Simulation summary

Crystal & Space group & Theory & Result \\
\hline
MgZr4Zn & P4/mmm & DFT-PBEsol & unit cell volume (6 atoms) 125.9 Å³ \\
Au3Pd2 & Immm & DFT (r2SCAN) & unit cell volume (Z = 2) 164.3 Å³; volume per atom 16.43 Å³ \\
AgSnSiAs3 & P1 & DFT (LDA) & conventional cell volume (12 atoms) 287.4 Å³ \\
In3GaN2As2 & P3m1 & MACE-MPA-0 (machine-learned potential) & unit cell volume (8 atoms) 166.5 Å³ \\
BaMgLi2V2O8 & P-3 & r²SCAN+D3(BJ)-ATM & unit cell volume (Z = 1) 167.7 Å³ \\
NiCaSb2 & P4/nmm, #129 & DFT (r2SCAN) & unit-cell volume (Z = 2) 187.8 Å³ \\
tin(II) oxide (SnO) & P212121, #19 & DFT (r2SCAN) & unit cell volume (16 atoms) 314.2 Å³; volume per atom 19.64 Å³ \\
rhodium ditelluride (RhTe2) & C2/m, #12 & DFT (r2SCAN) & volume of the conventional unit cell (Z = 6) 434.0 Å³ \\
Ga4In3SbAs6 & R3m, #160 & DFT (r2SCAN) & unit cell volume (hexagonal axes) 1096 Å³; number of atoms in the cell 42 \\
Al2In2La & I4/mmm, #139 & DFT (r2SCAN) & cell volume (10 atoms) 243.3 Å³ \\
Sn3ZrS5Te3 & P3m1, #156 & r²SCAN+D3(BJ) & unit cell volume 315.3 Å³; number of atoms in the cell 12 \\
In3VTi4 & I4/mmm, #139 & hybrid DFT (HSE06) & cell volume V 283.8 Å³; number of formula units Z 2 \\
barium boride (BaB6) & Pm-3m, #221 & DFT-PBEsol & volume of the conventional unit cell 76.69 Å³; number of formula units Z 1 \\
Al2In4NAs5 & P3m1, #156 & DFT-PBEsol & cell volume (Z = 1) 288.9 Å³ \\
In8FeMn3Cu4O20 & Pmm2, #25 & DFT (r2SCAN) & volume of the conventional unit cell (Z = 1) 452.2 Å³ \\
YGeSi & Cmcm, #63 & DFT (r2SCAN) & unit cell volume (12 atoms) 250.8 Å³ \\
CdSr2As2 & Cmc21, #36 & r²SCAN+rVV10 & unit cell volume 570.4 Å³; number of formula units Z 4 \\
CaTaSbO6 & F-43m & DFT-PBE & conventional cell volume 497.5 Å³; number of atoms in the cell 36; volume per atom 13.82 Å³ \\
HgZn3S2Te2 & R3m & DFT-PBEsol & volume of the unit cell (hexagonal axes, 24 atoms) 596.2 Å³; volume per atom 24.84 Å³ \\
Sb2AsTe & R-3m, #166 & DFT-PBEsol & conventional cell volume (hexagonal axes) 322.5 Å³; number of formula units Z 3 \\
Ga4HgP4Se & R3m, #160 & DFT-PBEsol & unit-cell volume (hexagonal axes, Z = 3) 644.2 Å³; volume per atom 21.47 Å³ \\
TiHfPb2O6 & R3m, #160 & DFT-PBEsol & cell volume (hexagonal axes, 30 atoms) 394.7 Å³ \\
PbPtC4N4 & P2/c, #13 & r²SCAN+rVV10 & cell volume 348.8 Å³; number of formula units Z 2 \\
CoFe4Mn3 & Pmm2, #25 & MACE-MPA-0 (machine-learned potential) & cell volume 85.45 Å³; number of atoms in the cell 8 \\